DFT results

r2SCAN+D3(BJ) gives Na2InAsI6 (R3) a cell volume V (hexagonal axes) of 1135 Å³, a number of atoms in the cell of 30 and a volume per atom of 37.85 Å³. PET-MAD-S 1.6 (machine-learned potential) predicts that Tl2GeSe3 (P-1) has a cell volume V of 364.6 Å³ and a number of atoms in the cell of 12. DFT (r2SCAN) gives Sr2IrO3 (Immm) a cell volume V of 181.7 Å³ and a number of atoms in the cell of 12. DFT-PBEsol predicts that dicobalt carbide (Co2C) (Pnnm) has a cell volume V (6 atoms) of 52.71 Å³. DFT (r2SCAN) gives CsPbSb (P3m1) a cell volume V of 130.3 Å³, a number of atoms in the cell of 3 and a volume per atom of 43.44 Å³. DFT-PBEsol gives Ca2Ir2InSn3 (Cm) a cell volume V (16 atoms) of 348.7 Å³. r2SCAN+D3(BJ) predicts that ZrPt2Se6 (C2/m) has a cell volume V (Z = 2) of 409.6 Å³. r2SCAN+U+rVV10 predicts that Rb3Ag2NiCl9 (P-3m1) has a cell volume V (Z = 1) of 370.8 Å³. GFN1-xTB (tight binding) predicts that AlGa2P3 (I-4m2) has a cell volume V of 265.3 Å³ and a number of formula units Z of 2. DFT-PBEsol predicts that RuPd2Co3Si3 (Amm2) has a cell volume V of 217.5 Å³ and a number of atoms in the cell of 18. DFT-PBEsol gives Mg2Sn5Te8 (P-3m1) a cell volume V (Z = 1) of 482.0 Å³. DFT (r2SCAN) predicts that MgCd2Se3 (P-3m1) has a cell volume V (Z = 1) of 133.2 Å³. r2SCAN+D3(BJ) gives AlPOSe3 (P1) a cell volume V (Z = 1) of 140.7 Å³ and a volume per atom of 23.45 Å³. r2SCAN+rVV10 gives KCuZrTe3 (Cmcm) a cell volume V of 692.6 Å³, a number of atoms in the cell of 24 and a volume per atom of 28.86 Å³. DFT (r2SCAN) predicts that CuBe2BS4 (Pmc2_1) has a cell volume V (32 atoms) of 457.0 Å³. r2SCAN+U predicts that Fe9O10 (P-1) has a cell volume V (Z = 1) of 198.4 Å³. DFT-PBEsol predicts that V3TaN (Pm-3m) has a cell volume V of 61.85 Å³ and a number of atoms in the cell of 5. r2SCAN+rVV10 gives BiAsTe3 (C2/m) a cell volume V of 639.6 Å³ and a number of formula units Z of 4. hybrid DFT (HSE06) gives La2AlGaO6 (P2_1/c) a cell volume V of 225.7 Å³ and a number of atoms in the cell of 20. r2SCAN+rVV10 predicts that LiTmMgS3 (Imm2) has a cell volume V of 224.8 Å³ and a number of atoms in the cell of 12. r2SCAN+rVV10 predicts that SrMg5SbAs3 (P3m1) has a cell volume V (Z = 1) of 241.1 Å³ and a volume per atom of 24.11 Å³. DFT (r2SCAN) predicts that La3Zn7Ga4 (C2/m) has a cell volume V (Z = 2) of 549.4 Å³. r2SCAN+U gives FeSb2O4 (P4_2/mbc) a cell volume V of 447.2 Å³ and a number of formula units Z of 4. PET-OMat-S (machine-learned potential) predicts that BaPbTi2O6 (P4/mmm) has a cell volume V (Z = 1) of 128.2 Å³. DFT (r2SCAN) gives CaSn2Se3 (I4/mmm) a cell volume V of 324.9 Å³, a number of formula units Z of 2 and a volume per atom of 27.08 Å³. DFT (r2SCAN) gives Cu15O12(AsO4)2 (P-1) a cell volume V (Z = 1) of 396.6 Å³. r2SCAN+U+rVV10 predicts that K2MnBr6 (P2_1/c) has a cell volume V (18 atoms) of 525.2 Å³. DFT (r2SCAN) predicts that InAl3As4 (Cm) has a cell volume V of 386.3 Å³ and a number of atoms in the cell of 16. r2SCAN+rVV10 gives Sr2CrCl6 (P-1) a cell volume V (Z = 1) of 224.3 Å³ and a volume per atom of 24.92 Å³. DFT-PBE predicts that K2Y3Mn2Te8 (P-3m1) has a cell volume V of 540.9 Å³ and a number of atoms in the cell of 15. r2SCAN+rVV10 gives Rb3Sr2NpSe6 (C2/m) a cell volume V of 786.2 Å³, a number of atoms in the cell of 24 and a volume per atom of 32.76 Å³. DFT (r2SCAN) predicts that BeMg2S2Se (P3m1) has a cell volume V (6 atoms) of 125.4 Å³.